First-principles data

DFT-HSE06 gives O vacancy in CsSm(CO3)2 in C2/c (site 8f at 0.24 0.47 0.37) (remark: 4f levels left out) a (2+/0) thermodynamic transition level above the valence band edge of 2.86 eV, a (2+/0) thermodynamic transition level below the conduction band edge of 3.19 eV, a (0/1−) thermodynamic transition level above the valence band edge of 5.65 eV and a (0/1−) thermodynamic transition level below the conduction band edge of 0.39 eV.
DFT-HSE06 gives the point defect Al_Zn in α-Zn2V2O7 (remark: further charges may be stable) a (1+/0) thermodynamic transition level above the valence band edge of 3.06 eV and a (1+/0) thermodynamic transition level below the conduction band edge of 0.98 eV.
r2SCAN with HSE06 band edges predicts that the point defect C_O in cubic La2O3 has a (1−/2−) thermodynamic transition level above the valence band edge of 3.72 eV and a (1−/2−) thermodynamic transition level below the conduction band edge of 1.20 eV.
DFT-r2SCAN gives the point defect V_O in amorphous aluminum-silicon-oxygen (25 at.% Al, 12.5 at.% Si and 62.5 at.% O) (mean over sites) (remark: the same calculation in HSE06 failed its lab check; a learned potential made the glass) a (2+/1+) thermodynamic transition level above the valence band edge of 3.22 eV, a (1+/0) thermodynamic transition level above the valence band edge of 1.83 eV, a (0/1−) thermodynamic transition level above the valence band edge of 4.52 eV, a (1−/2−) thermodynamic transition level above the valence band edge of 4.42 eV, a (2+/0) thermodynamic transition level above the valence band edge of 2.52 eV and a (0/2−) thermodynamic transition level above the valence band edge of 4.47 eV.
DFT-HSE06 predicts that the point defect Si_Ga in luzonite-type InGa3N4 (remark: further charges may be stable) has a (1+/0) thermodynamic transition level above the valence band edge of 2.13 eV and a (1+/0) thermodynamic transition level below the conduction band edge of 0.02 eV.
r2SCAN with HSE06 band edges gives the point defect N_S in Cu2CdGeSeS3 in Cm, no. 8 (site 2a at 0.89 0 0.75) a (0/1−) thermodynamic transition level above the valence band edge of 0.12 eV and a (0/1−) thermodynamic transition level below the conduction band edge of 1.29 eV.
r2SCAN+rVV10 with HSE06 band edges predicts that the point defect Li_Mg in SrMg2Sb2 in P-3m1, no. 164 has a (0/1−) thermodynamic transition level above the valence band edge of 0.04 eV and a (0/1−) thermodynamic transition level below the conduction band edge of 1.47 eV.
r2SCAN with HSE06 band edges gives the point defect V_N in beta-Si3N4 (site 2c at 1/3 2/3 0.25) (remark: further charges may be stable) a (1+/0) thermodynamic transition level above the valence band edge of 2.87 eV, a (1+/0) thermodynamic transition level below the conduction band edge of 2.90 eV, a (0/1−) thermodynamic transition level above the valence band edge of 3.34 eV, a (0/1−) thermodynamic transition level below the conduction band edge of 2.43 eV, a (1−/2−) thermodynamic transition level above the valence band edge of 5.32 eV and a (1−/2−) thermodynamic transition level below the conduction band edge of 0.45 eV.
r2SCAN with HSE06 band edges predicts that Al on Ti's site in Ba2TiSi2O8 in P4bm (remark: further charges may be stable) has a (2+/0) thermodynamic transition level above the valence band edge of 1.20 eV, a (2+/0) thermodynamic transition level below the conduction band edge of 4.65 eV, a (0/1−) thermodynamic transition level above the valence band edge of 2.34 eV and a (0/1−) thermodynamic transition level below the conduction band edge of 3.51 eV.
r2SCAN with HSE06 band edges gives the point defect Bi_Cd in BiCdS2Br in C2/m, no. 12 (site 2c at 0 0 0.5) (remark: further charges may be stable) a (1+/0) thermodynamic transition level above the valence band edge of 2.57 eV and a (1+/0) thermodynamic transition level below the conduction band edge of 0.01 eV.
r2SCAN+rVV10 with HSE06 band edges gives the point defect Si_Al in SrAl2Se4 in Cccm, no. 66 (remark: further charges may be stable) a (1+/0) thermodynamic transition level above the valence band edge of 2.83 eV, a (1+/0) thermodynamic transition level below the conduction band edge of 1.27 eV, a (0/1−) thermodynamic transition level above the valence band edge of 2.89 eV, a (0/1−) thermodynamic transition level below the conduction band edge of 1.21 eV, a (1−/3−) thermodynamic transition level above the valence band edge of 3.76 eV and a (1−/3−) thermodynamic transition level below the conduction band edge of 0.34 eV.
DFT-HSE06 predicts that W on Hf's site in HfZrO4 in Pc (an ordered alloy) (remark: some electrons of W_Hf(-3) may be the host's own) has a (1−/3−) thermodynamic transition level above the valence band edge of 5.02 eV and a (1−/3−) thermodynamic transition level below the conduction band edge of 0.57 eV.
DFT-HSE06 gives V on Sc's site in ScGa3N4 in Cm (remark: further charges may be stable) a (2+/1+) thermodynamic transition level above the valence band edge of 1.45 eV, a (2+/1+) thermodynamic transition level below the conduction band edge of 1.93 eV, a (1+/0) thermodynamic transition level above the valence band edge of 2.36 eV and a (1+/0) thermodynamic transition level below the conduction band edge of 1.02 eV.
DD-RSH-CAM gives the point defect N_O in BaLa2PtO5 in P4/mbm, no. 127 (site 8k at 0.36 0.86 0.25) a (1+/0) thermodynamic transition level above the valence band edge of 1.63 eV, a (1+/0) thermodynamic transition level below the conduction band edge of 2.96 eV, a (0/1−) thermodynamic transition level above the valence band edge of 2.08 eV and a (0/1−) thermodynamic transition level below the conduction band edge of 2.50 eV.
DFT-HSE06 predicts that vanadium at the Sr position in BaSr3F8 in Pm-3m, no. 221 has a (3+/2+) thermodynamic transition level above the valence band edge of 0.73 eV, a (3+/2+) thermodynamic transition level below the conduction band edge of 7.89 eV, a (2+/1+) thermodynamic transition level above the valence band edge of 2.32 eV, a (2+/1+) thermodynamic transition level below the conduction band edge of 6.30 eV, a (1+/0) thermodynamic transition level above the valence band edge of 5.34 eV and a (1+/0) thermodynamic transition level below the conduction band edge of 3.28 eV.
r2SCAN with HSE06 band edges gives Cl on O's site in alpha-Ga2O3 in R-3c (remark: further charges may be stable) a (1+/0) thermodynamic transition level above the valence band edge of 4.60 eV and a (1+/0) thermodynamic transition level below the conduction band edge of 0.02 eV.
DFT-HSE06 predicts that the point defect Si_Al in BaAl2(P2O7)2 in P-1, no. 2 has a (1+/1−) thermodynamic transition level above the valence band edge of 6.24 eV and a (1+/1−) thermodynamic transition level below the conduction band edge of 1.23 eV.
r2SCAN with HSE06 band edges predicts that the point defect F_O in Bi6MgO8(SO4)2 in C2, no. 5 (site 2b at 0 0.28 0.5) has a (1+/0) thermodynamic transition level above the valence band edge of 3.65 eV, a (1+/0) thermodynamic transition level below the conduction band edge of 0.65 eV, a (0/1−) thermodynamic transition level above the valence band edge of 3.67 eV and a (0/1−) thermodynamic transition level below the conduction band edge of 0.63 eV.
DD-RSH-CAM predicts that the point defect Y_Mg in spinel Y2MgSe4 has a (1+/0) thermodynamic transition level above the valence band edge of 2.63 eV and a (1+/0) thermodynamic transition level below the conduction band edge of 0.04 eV.
DFT-HSE06 gives interstitial Si in h-BN in P63/mmc a (2+/1+) thermodynamic transition level above the valence band edge of 1.99 eV, a (2+/1+) thermodynamic transition level below the conduction band edge of 3.53 eV, a (1+/0) thermodynamic transition level above the valence band edge of 2.66 eV, a (1+/0) thermodynamic transition level below the conduction band edge of 2.86 eV, a (0/1−) thermodynamic transition level above the valence band edge of 3.80 eV and a (0/1−) thermodynamic transition level below the conduction band edge of 1.72 eV.
DFT-HSE06 predicts that the point defect N_O in K2Ca6Si4O15 in P2/c, no. 13 (site 2e at 0 0.26 0.25) has a (0/1−) thermodynamic transition level above the valence band edge of 2.13 eV and a (0/1−) thermodynamic transition level below the conduction band edge of 4.52 eV.
r2SCAN with HSE06 band edges predicts that Ag vacancy in Ag3BiO3 in I41 (site 8b at 0.03 0.59 0.12) (remark: further charges may be stable) has a (0/1−) thermodynamic transition level above the valence band edge of 0.25 eV and a (0/1−) thermodynamic transition level below the conduction band edge of 2.37 eV.
r2SCAN with HSE06 band edges gives the point defect V_O in ν-SmBO3 (site 2i at 0.03 0.03 0.77) (remark: further charges may be stable; 4f levels left out) a (2+/0) thermodynamic transition level above the valence band edge of 4.06 eV, a (2+/0) thermodynamic transition level below the conduction band edge of 2.91 eV, a (0/1−) thermodynamic transition level above the valence band edge of 5.71 eV, a (0/1−) thermodynamic transition level below the conduction band edge of 1.25 eV, a (1−/2−) thermodynamic transition level above the valence band edge of 5.82 eV and a (1−/2−) thermodynamic transition level below the conduction band edge of 1.15 eV.
DD-RSH-CAM gives C on O's site in Sc2(SeO3)3 in P63/m (site 12i at 0.17 0.75 0.58) (remark: further charges may be stable) a (4+/2+) thermodynamic transition level above the valence band edge of 2.57 eV, a (4+/2+) thermodynamic transition level below the conduction band edge of 5.43 eV, a (2+/1+) thermodynamic transition level above the valence band edge of 3.18 eV, a (2+/1+) thermodynamic transition level below the conduction band edge of 4.81 eV, a (1+/0) thermodynamic transition level above the valence band edge of 4.10 eV and a (1+/0) thermodynamic transition level below the conduction band edge of 3.89 eV.
DFT-HSE06 predicts that the point defect S_i in tetragonal PtS has a (2+/1+) thermodynamic transition level above the valence band edge of 0.43 eV, a (2+/1+) thermodynamic transition level below the conduction band edge of 1.23 eV, a (1+/0) thermodynamic transition level above the valence band edge of 0.55 eV and a (1+/0) thermodynamic transition level below the conduction band edge of 1.10 eV.
DFT-HSE06 gives the point defect Zr_Dy in Sr2DyNbO6 in P21/c, no. 14 (remark: further charges may be stable; 4f levels left out) a (1+/0) thermodynamic transition level above the valence band edge of 4.53 eV and a (1+/0) thermodynamic transition level below the conduction band edge of 0.34 eV.
DD-RSH-CAM predicts that the point defect H_i in AgCu2PS4 in Pmn21, no. 31 has a (1+/1−) thermodynamic transition level above the valence band edge of 1.45 eV and a (1+/1−) thermodynamic transition level below the conduction band edge of 1.41 eV.
r2SCAN with HSE06 band edges predicts that the point defect V_Mg in Mg5CdO6 in C2/m, no. 12 (site 4h at 0 0.17 0.5) (remark: further charges may be stable) has a (1−/2−) thermodynamic transition level above the valence band edge of 1.21 eV and a (1−/2−) thermodynamic transition level below the conduction band edge of 3.34 eV.
DD-RSH-CAM predicts that the point defect Co_As in aktashite (Cu6Hg3As4S12) (site 9b at 0.17 0.12 0.99) has a (0/1−) thermodynamic transition level above the valence band edge of 0.41 eV and a (0/1−) thermodynamic transition level below the conduction band edge of 1.10 eV.
r2SCAN with HSE06 band edges gives the point defect N_O in double perovskite Ba2ScSbO6 a (1+/0) thermodynamic transition level above the valence band edge of 1.32 eV, a (1+/0) thermodynamic transition level below the conduction band edge of 4.02 eV, a (0/1−) thermodynamic transition level above the valence band edge of 2.19 eV and a (0/1−) thermodynamic transition level below the conduction band edge of 3.16 eV.
DFT-HSE06 predicts that the point defect V_Sb in BiSbTe3 in P2/m, no. 10 has a (1+/3−) thermodynamic transition level above the valence band edge of 0.17 eV and a (1+/3−) thermodynamic transition level below the conduction band edge of 0.48 eV.
DD-RSH-CAM gives the point defect V_Se in La3CuSiSe7 in P63, no. 173 (site 6c at 0.11 0.58 0.73) (remark: further charges may be stable) a (2+/0) thermodynamic transition level above the valence band edge of 1.18 eV and a (2+/0) thermodynamic transition level below the conduction band edge of 1.30 eV.